At the DFT (r2SCAN) level, RuMgNd2O6 (P2_1/c) shows a C_V,m at 50 K of 30 J/(mol K), a C_V,m at 100 K of 80 J/(mol K), a C_V,m at 200 K of 158 J/(mol K), a C_V,m at 298 K of 197 J/(mol K), a C_V,m at 600 K of 234 J/(mol K) and a C_V,m at 1000 K of 244 J/(mol K).

According to DFT (r2SCAN), Cu2MnSiS4 (Pmn21) has a C_V,m at 50 K of 47.2 J/(mol K), a C_V,m at 100 K of 97.6 J/(mol K), a C_V,m at 200 K of 153.6 J/(mol K), a C_V,m at 298 K of 175.2 J/(mol K), a C_V,m at 600 K of 192.8 J/(mol K) and a C_V,m at 1000 K of 196.8 J/(mol K).

According to r2SCAN+rVV10, Ag3VTe4 (P-43m) has a C_V,m at 50 K of 92.0 J/(mol K), a C_V,m at 100 K of 149.6 J/(mol K), a C_V,m at 200 K of 184.0 J/(mol K), a C_V,m at 298 K of 192.0 J/(mol K), a C_V,m at 600 K of 197.6 J/(mol K) and a C_V,m at 1000 K of 199.2 J/(mol K).

At the DFT (r2SCAN) level, orthorhombic TiGd2O5 shows a C_V,m at 50 K of 25.6 J/(mol K), a C_V,m at 100 K of 67.2 J/(mol K), a C_V,m at 200 K of 126.4 J/(mol K), a C_V,m at 298 K of 156.0 J/(mol K), a C_V,m at 600 K of 186.4 J/(mol K) and a C_V,m at 1000 K of 194.4 J/(mol K).

According to DFT (r2SCAN), CoCrS3 (P21/m) has a C_V,m at 50 K of 13.0 J/(mol K), a C_V,m at 100 K of 47.5 J/(mol K), a C_V,m at 200 K of 92.5 J/(mol K), a C_V,m at 298 K of 108.5 J/(mol K), a C_V,m at 600 K of 120.5 J/(mol K) and a C_V,m at 1000 K of 123.0 J/(mol K).

At the DFT (r2SCAN) level, AgCd2AlO4 (I-42m) shows a C_V,m at 50 K of 52.0 J/(mol K), a C_V,m at 100 K of 85.6 J/(mol K), a C_V,m at 200 K of 132.8 J/(mol K), a C_V,m at 298 K of 158.4 J/(mol K), a C_V,m at 600 K of 186.4 J/(mol K) and a C_V,m at 1000 K of 194.4 J/(mol K).

At the r2SCAN+rVV10 level, SnBa2Sb2 (Cmc2_1) shows a C_V,m at 50 K of 75.5 J/(mol K), a C_V,m at 100 K of 107.5 J/(mol K), a C_V,m at 200 K of 120.0 J/(mol K), a C_V,m at 298 K of 122.5 J/(mol K), a C_V,m at 600 K of 124.0 J/(mol K) and a C_V,m at 1000 K of 124.5 J/(mol K).

According to DFT (r2SCAN), Al2MgGeN4 (I-42m) has a C_V,m at 50 K of 5.6 J/(mol K), a C_V,m at 100 K of 30.4 J/(mol K), a C_V,m at 200 K of 86.4 J/(mol K), a C_V,m at 298 K of 127.2 J/(mol K), a C_V,m at 600 K of 176.0 J/(mol K) and a C_V,m at 1000 K of 190.4 J/(mol K).